1. Li<sub>2</sub>MoF<sub>5</sub> (space group C2/m): r2SCAN+U net magnetic moment 0.00 μB/formula unit
2. defect chalcopyrite HgGa<sub>2</sub>Te<sub>4</sub> (space group I-4): r²SCAN net magnetic moment 0.00 μB per formula unit
3. V(CO3)2 (space group P21/c): r2SCAN+U net moment per formula unit 1.00 μB
4. Mo<sub>3</sub>Mn<sub>8</sub>Ru (space group P3m1): r²SCAN magnetic moment 0.00 μB/formula unit
5. Rh<sub>3</sub>Pt<sub>2</sub>Ge<sub>3</sub> (space group Pbam): r²SCAN magnetic moment 0.00 μB per formula unit
6. Mg2InH (space group P4/nmm): r²SCAN magnetic moment per formula unit 0.00 μB
7. Mn<sub>6</sub>AlGaC<sub>2</sub> (space group Fm-3m): GGA-PBE (remark: another spin order may be lower) net magnetic moment 7.83 μB/formula unit
8. Cs2PdCd6 (space group C2/m): r2SCAN+rVV10 net magnetic moment 0.00 μB per formula unit
9. MgV2F6 (space group P1): r2SCAN+U (remark: the magnetic order is undecided) total magnetic moment 3.00 μB/formula unit
10. Ho2CdS4 (space group Fd-3m): r2SCAN+rVV10 (remark: 4f moments left out) magnetic moment 0.00 μB/formula unit
11. CuGaP (space group Imm2): r2SCAN+rVV10 magnetic moment 0.00 μB per formula unit
12. Mn<sub>2</sub>TiS<sub>4</sub> (space group C2/m): GGA-PBEsol (remark: other calculations of this phase find no net moment) net magnetic moment 5.60 μB per formula unit
13. SrHg (space group Pm-3m): r²SCAN total spin moment per formula unit 0.00 μB
14. FeMnPtNi (space group Pmmm): revPBE (remark: not the ground state) net magnetisation per formula unit 5.74 Bohr magnetons
15. NaAgCdSe<sub>2</sub> (space group P3m1): r²SCAN magnetic moment 0.00 μB per formula unit
16. FeB (space group Cmcm): vdW-DF-C09 net magnetic moment 1.46 μB/formula unit
17. full-Heusler MnRh<sub>2</sub>Sb (space group Fm-3m): PBEsol+SOC magnetic moment 4.76 μB/formula unit
18. Li<sub>3</sub>TlCl<sub>6</sub> (space group P-31c): r2SCAN+rVV10 total spin moment per formula unit 0.00 μB
19. ScFeCo<sub>2</sub>Sb<sub>2</sub> (space group Pmn2<sub>1</sub>): DFT-LDA magnetic moment 2.99 μB per formula unit
20. CsFeNbO<sub>4</sub> (space group I-4): GGA-PBE total spin moment 4.00 μB per formula unit
21. Cr<sub>2</sub>Pt<sub>9</sub>Ge (space group P4/mmm): r²SCAN magnetic moment 6.29 μB per formula unit
22. Os2FeSn (space group Fm-3m): DFT-LDA total spin moment per formula unit 3.23 μB
23. Pd<sub>5</sub>Sn (space group Cmmm): r²SCAN total magnetic moment 0.00 μB/formula unit
24. CuF<sub>3</sub> (space group C2/m): r2SCAN+rVV10 total spin moment 0.00 μB/formula unit